We ran r2SCAN with HSE06 band edges on the point defect v_Ge in Ba1 Cu6 Ge2 S8 (Pbcm, orthorhombic) (site 4c at 0.01 0.25 0) and found that its relaxation energy (hole capture at charge -2) is 0.11 eV and its emission width at 300 K (hole capture at charge -2) is 0.18 eV. When Rh on Zr's site in NaRhZrO4 (Imma) is calculated with r2SCAN with HSE06 band edges (remark: further charges may be stable; Its formation energy is below zero at every Fermi level, so either the crystal takes up this defect in bulk, or a competing phase that would limit it isn't listed), the relaxation energy (electron capture at charge 0) is 0.41 eV, the mean phonon energy (electron capture at charge 0) is 65 meV and the lower bound on the Huang Rhys factor (electron capture at charge 0) is 6.3. We ran r2SCAN with HSE06 band edges on the point defect O_i in silver ditungstate (P-1, triclinic) and found that its relaxation energy (electron capture at charge 0) is 0.62 eV, its mean phonon energy (electron capture at charge 0) is 49 meV and its lower bound on the Huang Rhys factor (electron capture at charge 0) is 12.8. We ran r2SCAN with HSE06 band edges on the point defect H_i in Ag1 Al2 Cu1 O4 (P-6m2, hexagonal) and found that its relaxation energy (hole capture at charge 0) is 0.32 eV, its mean phonon energy (hole capture at charge 0) is 87 meV and its lower bound on the Huang Rhys factor (hole capture at charge 0) is 3.7.